TASK gives MoTe$_{4}$V (space group P$\bar{6}$m2) a total spin moment of 1.00 μB/formula unit. r²SCAN predicts that HfInTe (space group P4/nmm) has a total spin moment of 0.00 μB per formula unit. r2SCAN+U gives FeF3 (space group P6/mmm) a net magnetic moment of 0.00 μB/formula unit. r²SCAN gives GaHfN (space group R$\bar{3}$m) a total spin moment per formula unit of 0.00 μB. HSE06 gives melilite-type Ba$_{2}$Ge$_{2}$MgO$_{7}$ a net moment per formula unit of 0.00 μB. r²SCAN predicts that Au$_{2}$Br$_{6}$Ru (space group R$\bar{3}$) (remark: another spin order may be lower) has a total spin moment of 1.93 μB per formula unit. r²SCAN predicts that Ba$_{2}$I$_{2}$MgO$_{2}$ (space group I4/mmm) has a magnetic moment of 0.00 μB/formula unit. r2SCAN+U gives CrWCl6F (space group P42/mmc) a magnetic moment of 0.00 μB per formula unit.